With HSE06 hybrid DFT, we obtain for Bi₂Al₂NaKSb₆ (Pmn2₁, #31) a calculated VBM–CBM gap of 0.62 eV.
With HSE06 hybrid DFT, we obtain for Tm2CBrCl (P3m1) (remark: 4f levels left out) a calculated VBM–CBM gap of 1.61 eV.
With TPSS, we obtain for VTaO₅ (P4/n, #85) a calculated VBM–CBM gap of 1.84 eV.
Calculations on Cu₂BeSiSe₄ (Pmm2, #25) with r2SCAN meta-GGA yield a calculated VBM–CBM gap of 0.32 eV.
With HSE06 hybrid DFT, we obtain for TiPtS₄ (P-3m1, #164) a calculated VBM–CBM gap of 0.82 eV.
Calculations on Cu2NiTe4 (Imma) with r2SCAN meta-GGA yield a calculated VBM–CBM gap of 0.00 eV.
With r2SCAN meta-GGA, we obtain for MgSr₆Si₂ (Immm, #71) a calculated VBM–CBM gap of 0.00 eV.
Calculations on Nb₄CuSr₂₃O₃₂ (Cm, #8) with HSE06 hybrid DFT yield a calculated VBM–CBM gap of 1.08 eV.
With HSE06 hybrid DFT, we obtain for Tl2CeU2Se6 (C2/m) a calculated VBM–CBM gap of 0.33 eV.
Calculations on C₁₆H₂₆O₂S₂ (P-1, #2) with HSE06 hybrid DFT yield a calculated VBM–CBM gap of 4.64 eV.
Calculations on CaY2HfSe6 (C2/m) with an optimally tuned hybrid with spin-orbit coupling yield a calculated VBM–CBM gap of 2.73 eV.
Calculations on Mn₃CuLiSe₄ (P3m1, #156) with HSE06 hybrid DFT yield a calculated VBM–CBM gap of 1.98 eV.
Calculations on Ca2ZnAl6 (C2/m) with r2SCAN meta-GGA yield a calculated VBM–CBM gap of 0.00 eV.
With HSE06 hybrid DFT, we obtain for Ca3Ag3SbAs2 (P-62m) a calculated VBM–CBM gap of 0.00 eV.
Calculations on CdCs₂P₂O₇ (Pnma, #62) with HSE06 hybrid DFT yield a calculated VBM–CBM gap of 5.32 eV.
With HSEsol, we obtain for Sc₄As₂PSe (P4/mmm, #123) a calculated VBM–CBM gap of 0.00 eV.
Calculations on IrTlCs₂Cl₆ (Fm-3m, #225) with HSE06 hybrid DFT yield a calculated VBM–CBM gap of 3.18 eV.
Calculations on samarium(III) bromide (Cmcm, #63) with HSE06 hybrid DFT (remark: 4f levels left out) yield a calculated VBM–CBM gap of 3.68 eV.
Calculations on Ga3B4P7 (I-4m2) (-2% biaxial strain in the (100) plane) with HSE06 hybrid DFT yield a calculated VBM–CBM gap of 0.69 eV.
With HSE06 hybrid DFT, we obtain for GaRhFeHf (F-43m, #216) a calculated VBM–CBM gap of 0.00 eV.
With HSE06 hybrid DFT, we obtain for Ga₃ZnON₃ (P1, #1) a calculated VBM–CBM gap of 2.61 eV.
With HSE06 hybrid DFT, we obtain for NiYSi (P-6m2, #187) a calculated VBM–CBM gap of 0.00 eV.
With r2SCAN+rVV10, we obtain for Bi₂RuY₆ (P-62m, #189) a calculated VBM–CBM gap of 0.00 eV.
Calculations on PdSiSe₃ (C2/m, #12) with HSE06 hybrid DFT yield a calculated VBM–CBM gap of 1.85 eV.